{"compound": "Sc₆SnSe₅", "space_group": "C2/m", "method": "r2SCAN meta-GGA", "(ρλ)_max (worst transport axis) [×10⁻¹⁶ Ω m²]": 17.5}
{"compound": "LaYAs₂", "space_group": "P4/mmm", "method": "r2SCAN+rVV10", "(ρλ)_max (worst transport axis) [×10⁻¹⁶ Ω m²]": 289}
{"compound": "Sr₂MgZn", "space_group": "P4/mmm", "method": "r2SCAN meta-GGA", "(ρλ)_max (worst transport axis) [×10⁻¹⁶ Ω m²]": 16.4}
{"compound": "NbNiSi₂", "space_group": "P4/nmm", "method": "r2SCAN meta-GGA", "(ρλ)_max (worst transport axis) [×10⁻¹⁶ Ω m²]": 50.2}
{"compound": "Hf₂Cu₂Sn", "space_group": "Cmmm", "method": "r2SCAN meta-GGA", "(ρλ)_max (worst transport axis) [×10⁻¹⁶ Ω m²]": 17.3}
{"compound": "Ti₃Ir₂In₃", "space_group": "P-62m", "method": "r2SCAN meta-GGA", "(ρλ)_max (worst transport axis) [×10⁻¹⁶ Ω m²]": 55.9}
{"compound": "FePd₁₃", "space_group": "C2/m", "method": "r2SCAN meta-GGA", "(ρλ)_max (worst transport axis) [×10⁻¹⁶ Ω m²]": 17.8, "transport spin polarization [%]": 47}
{"compound": "Ca2Ni4Sb3As", "space_group": "P-4m2", "method": "r2SCAN meta-GGA", "(ρλ)_max (worst transport axis) [×10⁻¹⁶ Ω m²]": 27.5}
{"compound": "Y₄PtAsTe₂", "space_group": "P2/m", "method": "r2SCAN+rVV10", "(ρλ)_max (worst transport axis) [×10⁻¹⁶ Ω m²]": 34.0}
{"compound": "Th₂S₃", "space_group": "Pnma", "method": "r2SCAN meta-GGA", "(ρλ)_max (worst transport axis) [×10⁻¹⁶ Ω m²]": 66.4, "transport spin polarization [%]": -20}
{"compound": "CoPd₃Pt₄", "space_group": "I4/mmm", "method": "r2SCAN meta-GGA", "(ρλ)_max (worst transport axis) [×10⁻¹⁶ Ω m²]": 10.2, "transport spin polarization [%]": 14}
{"compound": "Zr6WRh5", "space_group": "Immm", "method": "r2SCAN meta-GGA", "(ρλ)_max (worst transport axis) [×10⁻¹⁶ Ω m²]": 15.5}